Calculated properties

Formula	Symmetry	Functional	Result
Mg5Pd6Sb	Cmmm	r²SCAN	mean Bader charge (Mg) 1.59 e; mean Bader charge (Pd) -1.34 e; mean Bader charge (Sb) 0.10 e
tetragonal CoGe2O7Sr2	P-421m, no. 113	SOGGA	theoretical widest gap near the Fermi level 0.771 eV; theoretical gap between filled and empty levels 0.442 eV